{"compound": "monoclinic Zn3Mn6O16", "space_group": "P2_1", "method": "r2SCAN+U", "formation energy [eV atom⁻¹]": -1.66}
{"compound": "BaAu5", "space_group": "P6/mmm", "system": "(10-10) surface, ending in half a plane of BaAu over Au", "method": "r2SCAN", "Δz of surface Ba (positive away from the slab center) [Å]": -0.08, "Δz of surface Au (positive away from the slab center) [Å]": -0.06}
{"compound": "rhombohedral NaLa2USe6", "space_group": "R3", "method": "r2SCAN+rVV10", "shortest U–Se bond length [Å]": 2.75, "shortest Na–Se bond length [Å]": 2.88, "shortest La–Se bond length [Å]": 2.96}
{"compound": "triclinic Eu3B8O16", "space_group": "P-1", "method": "HSE06", "computed band gap in one spin channel [eV]": 7.31}
{"compound": "ZrMnB4", "space_group": "Pbam", "method": "r2SCAN", "44 component of the elastic stiffness tensor in Voigt notation [GPa]": 191, "55 component of the elastic stiffness tensor in Voigt notation [GPa]": 198, "66 component of the elastic stiffness tensor in Voigt notation [GPa]": 249}
{"compound": "monoclinic ZnNiAlO4", "space_group": "C2/c", "method": "r2SCAN+U", "square root of the a-axis mean-square displacement of Zn at 298 K [Å]": 0.068, "rms displacement u_rms of Zn along [010] at T = 298 K [Å]": 0.067, "298 K rms displacement ⟨u_c²⟩^(1/2) of zinc atoms [Å]": 0.067, "square root of the a-axis mean-square displacement of Ni at 298 K [Å]": 0.053, "rms displacement u_rms of Ni along [010] at T = 298 K [Å]": 0.052, "298 K rms displacement ⟨u_c²⟩^(1/2) of nickel atoms [Å]": 0.056}
{"compound": "Ni2Ga2S5", "space_group": "P63/mmc", "method": "PBEsol+DMFT", "largest lasting magnetic moment of any d shell in the paramagnetic regime [μ_B]": 0.332, "largest instantaneous d-shell moment m_inst [μ_B]": 1.126, "m*/m_band": 1.600}
{"compound": "orthorhombic In3AlAs3Sb", "space_group": "Pmm2", "method": "HSE06", "frequency of the lowest Γ-point optical mode (negative values denote imaginary frequencies) [cm^-1]": 53.44}
{"compound": "Li2RhCl6", "space_group": "P21/c", "method": "r2SCAN", "electron DOS mass mde [m_e]": 14, "conduction band effective density of states Nc at room temperature [cm^-3]": 1.3e+21, "ΔE to next CB (same spin) [eV]": 0.00, "hole mass [m_e]": 7.2, "valence band DOS mass [m_e]": 11, "valence-band effective DOS at room temperature [cm^-3]": 9e+20}
{"compound": "monoclinic Mg2V3S5", "space_group": "C2/m", "method": "r2SCAN", "formation energy [eV atom⁻¹]": -1.42}
{"compound": "orthorhombic SrCu2O3", "space_group": "Cmmm", "method": "r2SCAN", "formation energy [eV atom⁻¹]": -1.51}
{"compound": "tetragonal SrTiN2", "space_group": "P4/nmm", "system": "V_N center, 2a position with (x, y, z) = (0.75, 0.25, 0)", "method": "r2SCAN with HSE06 band edges", "ZPL position for hole capture by a center of charge +1 [eV]": 1.00, "average phonon energy ⟨ħω⟩ for hole trapping at a defect of charge +1 [meV]": 65}
{"compound": "tetragonal TaGa2Ge2", "space_group": "P4_2/m", "method": "r2SCAN", "computed band-gap energy [eV]": 0.00}
{"compound": "orthorhombic P4ON6", "space_group": "Pnnm", "system": "holes in the valence band", "method": "HSE06 + spin-orbit coupling", "(PF/τ)_max (300 K) [×10¹⁰ W/(m K² s)]": 25, "(PF/τ)_max (600 K) [×10¹⁰ W/(m K² s)]": 43, "(PF/τ)_max (900 K) [×10¹⁰ W/(m K² s)]": 49}
{"compound": "tetragonal Sr4Sn3O10", "space_group": "I4/mmm", "method": "r2SCAN50", "computed smallest direct gap [eV]": 7.535}
{"compound": "orthorhombic ZrP2O7", "space_group": "Pnnm", "system": "V_O center, Wyckoff site 8h, x = 0.2, y = 0.93, z = 0.27", "method": "r2SCAN with HSE06 band edges", "remark": "further charges may be stable; The perfect crystal gains by a distortion that a defect or a carrier set off in another calculation, so it is probably unstable at 0 K, and these numbers are for the undistorted form", "zero-phonon line (ZPL) for electron capture at q = +1 [eV]": 3.67, "reorganisation energy λ for electron capture by a centre of charge +1 [eV]": 2.34, "mean phonon energy Eph for capture of an electron by the +1 charge state [meV]": 71, "classical electron capture barrier for charge state +1 [eV]": 0.19, "PL band width W(300 K) for electron capture by the +1 state [eV]": 1.02}
{"compound": "C12H12F3NO3S", "space_group": "P1", "method": "r2SCAN+rVV10", "rigidity modulus [GPa]": 5.4, "Young's modulus E [GPa]": 14.3, "Poisson's coefficient ν": 0.32, "volumetric mass density [g/cm3]": 1.70, "incompressibility K [GPa]": 12.6, "universal anisotropy index A^U": 1.8}
{"compound": "trigonal Ti2Rh3Ga", "space_group": "P-3m1", "method": "r2SCAN", "3d-projected local density of states at the Fermi level per eV per titanium atom": 1.15, "4d-projected local density of states at the Fermi level per eV per rhodium atom": 0.75, "4s-projected local density of states at the Fermi level per eV per gallium atom": 0.027, "4p-projected local density of states at the Fermi level per eV per gallium atom": 0.28}
{"compound": "tetragonal CsAmCl3", "space_group": "P4/mbm", "method": "r2SCAN+rVV10", "saturation magnetic polarisation Js [T]": 0.48}
{"compound": "Sc2Mn3Ru", "space_group": "C2/m", "system": "(20-1) surface, ending in Sc over Mn and, on the other side, ending in Mn2Ru over Sc", "method": "r2SCAN", "mean surface excess energy per unit area [J m-2]": 1.87, "mean tensile surface stress averaged over in-plane directions [N/m]": 0.1}
{"compound": "film of Chevrel-phase Mo3Te4(10-11) on t-ZrO2(001)", "method": "r2SCAN+rVV10", "minimum atom–atom distance between film and substrate [Å]": 2.25, "dipole-induced potential shift at the interface [eV]": -0.233}
{"compound": "Sr2HfZrO6", "space_group": "Pm", "method": "LDA", "remark": "doubtful: it includes the strain energy of another functional's geometry", "formation energy [eV atom⁻¹]": -3.57}
{"compound": "non-crystalline Si–N (69 at.% Si and 31 at.% N, 2.514 g/cc)", "method": "r2SCAN+rVV10", "remark": "a learned potential made the glass", "elastic modulus [GPa]": 154.693, "average number of nearest neighbors per atom": 3.650, "bond length (mean) [Å]": 2.065, "E_form [eV atom⁻¹]": -0.387, "hydrostatic pressure P [GPa]": -3.058}
{"compound": "BiSb3S2Te4", "space_group": "Pm", "system": "sheet, 2 layers", "method": "r2SCAN+D3(BJ)", "cleavage energy [J m-2]": 0.31}